DFT results

Within the Boltzmann equation for a metal (on r2SCAN's electron-phonon coupling, with PBEsol's spin-orbit correction), Ta5Ru3 (space group No. 229) (spin-orbit: if heavy) is found to have an electron-phonon resistivity ρ_e-ph at room temperature of 40.33 micro-ohm cm, a r2SCAN electron-phonon resistivity at room temperature in the lowest-resistivity direction, including any SOC correction of 40.33 micro-ohm cm, a resistivity along the most resistive direction divided by that along the least resistive (r²SCAN, any spin-orbit correction included) of 1.00, an electron MFP at room temperature of 6.2 nm, an electron transport relaxation time τ_tr at room temperature (Drude model, r2SCAN, incl. any SOC correction) of 8.8 fs and a 300 K resistivity of 8-nm-wide square nanowires from r2SCAN, corrected for spin-orbit interaction where applicable of 70.6 micro-ohm cm. CaIrSi (space group No. 129) (spin-orbit: if heavy) was studied in the Boltzmann equation for a metal (on r2SCAN's electron-phonon coupling, with PBEsol's spin-orbit correction), where its electron-phonon resistivity ρ_e-ph at room temperature equals 27.14 micro-ohm cm, its r2SCAN electron-phonon resistivity at room temperature in the lowest-resistivity direction, including any SOC correction equals 27.13 micro-ohm cm, its resistivity along the most resistive direction divided by that along the least resistive (r²SCAN, any spin-orbit correction included) equals 1.00, its electron MFP at room temperature equals 7.1 nm, its electron transport relaxation time τ_tr at room temperature (Drude model, r2SCAN, incl. any SOC correction) equals 13.6 fs and its 300 K resistivity of 8-nm-wide square nanowires from r2SCAN, corrected for spin-orbit interaction where applicable equals 44.8 micro-ohm cm. Ti3B4N (space group R-3m) (spin-orbit: if heavy) was studied in phonons alone in r2SCAN, at 300 K, where its electron-phonon resistivity ρ_e-ph at room temperature equals 21.70 micro-ohm cm and its electron MFP at room temperature (r²SCAN, incl. SOC correction if any) equals 6.5 nm.